DFT results

BaCuInS₃ in Cm by r2SCAN+rVV10 → magnetic moment per atom 0.0 μ_B/atom
Cr₂CsO₈Ti in C2/m by r2SCAN+U → O 2p orbital occupancy per atom 4.7, normalized first moment of the occupied O 2p projected density of states about EF -4.49 eV
Ba5PN5 in C2/m by r2SCAN → magnetic moment per atom 0.0 μ_B/atom
TbRhGe in Pnma by r2SCAN → elastic tensor component C44 76.6 GPa, elastic tensor component C55 54.3 GPa, elastic tensor component C66 66.1 GPa
AuBPdPt in R3m by r2SCAN → unscreened intraband plasma energy 4.76 eV, lowest of the three principal unscreened plasma energies 4.07 eV, energy of the lowest plasmon mode 21.21 eV, localized surface plasmon resonance quality factor −ε1/ε2 at 633 nm 0.22, solar absorptance of an opaque sample 42 %, fraction of daylight transmitted by a 10-nm-thick film 27 %
Ag₂CaF₈Ga in P2/m by r2SCAN → theoretical bandgap 0.5 eV
I4/mcm Zr2Ni(110) on F-43m CdSe(100) by r2SCAN+rVV10 → shortest interatomic distance across the interface 2.65 angstrom, interface dipole barrier -1.27 eV
high-pressure monoclinic niobium trisulfide by PBEsol+DMFT at 600 K with a fixed double counting → magnetic-ion character at the poorer band edge in DMFT, set to 0 if gapless or if a wide band determines the gap 0.00 %
AsCdCeN in P4/nmm by r2SCAN → theoretical bandgap 0.3 eV
KNa2SbI6 in R3, 121Sb Mössbauer spectrum by r2SCAN+rVV10 → δ(Sb) relative to InSb -8.55 mm/s, Sb quadrupole interaction eQV_zz 0.18 mm/s, Sb-site Vzz -0.40 ×10²¹ V/m², EFG asymmetry parameter η at the Sb site 0.00
Zr3TiSb2As2 in P-6m2 by HSE06 (remark: doubtful: it includes the strain energy of another functional's geometry) → E_form -1.1 eV atom⁻¹
NbSe₆V₂ in P3̄1m by r2SCAN+rVV10 → magnetic moment per atom 0.3 μ_B/atom
Ba2Ti5O9 in P4/mmm by r2SCAN → B0 185 GPa
GaGe₅LaMn₆ in Amm2 by r2SCAN → shear modulus μ 58.5 GPa, Young's modulus 139 GPa, Poisson's ratio 0.19, ρ 6.95 g/cm³, bulk modulus 69.7 GPa, elastic anisotropy index Aᵁ 0.36
Ga₉HfSc₂ in P4/mmm by r2SCAN → colour parameter L* 84, a* coordinate in CIELAB color space -1, colour coordinate b* -2, C* value in CIELAB color space 2
BaGa₃Mn in Pm3̄m by r2SCAN → Ba 5d contribution to N(EF) in states per eV per Ba atom 0.13, Mn 3d contribution to N(EF) in states per eV per Mn atom 0.082, Ga 4s contribution to N(EF) in states per eV per Ga atom 0.003, Ga 4p contribution to N(EF) in states per eV per Ga atom 0.069